Simulation summary

- HfPTe (Immm): DFT-r2SCAN ε_2 at 0.5 eV excluding the intraband (Drude) term 25, ε_2 at 0.75 eV excluding the intraband (Drude) term 16, ε_2 at 1 eV excluding the intraband (Drude) term 16, ε_2 at 1.25 eV excluding the intraband (Drude) term 13, ε_2 at 1.5 eV excluding the intraband (Drude) term 11, ε_2 at 2 eV excluding the intraband (Drude) term 9.8
- Hf5Ru4Ir (P4/mmm): DFT-r2SCAN ε_2 at 0.5 eV excluding the intraband (Drude) term 55, ε_2 at 0.75 eV excluding the intraband (Drude) term 39, ε_2 at 1 eV excluding the intraband (Drude) term 26, ε_2 at 1.25 eV excluding the intraband (Drude) term 21, ε_2 at 1.5 eV excluding the intraband (Drude) term 19, ε_2 at 2 eV excluding the intraband (Drude) term 19
- ZrSn2O6 (P-31m), (10-12) surface: DFT-r2SCAN specific surface energy 1.31 J/m2
- Hf3Pt12Cu (P4/mmm): DFT-r2SCAN ε_2 at 0.5 eV excluding the intraband (Drude) term 49, ε_2 at 0.75 eV excluding the intraband (Drude) term 31, ε_2 at 1 eV excluding the intraband (Drude) term 26, ε_2 at 1.25 eV excluding the intraband (Drude) term 26, ε_2 at 1.5 eV excluding the intraband (Drude) term 25, ε_2 at 2 eV excluding the intraband (Drude) term 36